First-principles data

We ran DFT-r2SCAN on La2ScZrPt2 intermetallic (space group Ibam, no. 72) and found that its V_zz at the Sc nucleus is 2.16 ×10²¹ V/m² and its η_Q(Sc) is 0.18.
When the aluminum silicide Al5Si (space group Cm, no. 8) is calculated with DFT-r2SCAN, the V_zz at the Si nucleus is 1.46 ×10²¹ V/m² and the η_Q(Si) is 0.31.
When the palladium silver germanide Pd12Ag3Ge (space group P4/mmm, no. 123) is calculated with DFT-r2SCAN, the V_zz at the Ge nucleus is -2.65 ×10²¹ V/m², the η_Q(Ge) is 0.00, the absolute value of eQV_zz/h at the germanium nucleus is 12.5 MHz and the highest nuclear quadrupole resonance frequency of germanium is 2.09 MHz.
We ran DFT-r2SCAN on VCo5Ni6 intermetallic (space group Immm, no. 71) and found that its V_zz at the V nucleus is -0.42 ×10²¹ V/m², its η_Q(V) is 0.48, its absolute value of eQV_zz/h at the vanadium nucleus is 0.531 MHz and its highest nuclear quadrupole resonance frequency of vanadium is 0.111 MHz.